Calculated properties

SiHTe (No. 12) by r²SCAN+rVV10 => mean Bader charge on silicon atoms 1.23 e, mean Bader charge on hydrogen atoms -0.65 e, mean Bader charge on tellurium atoms -0.58 e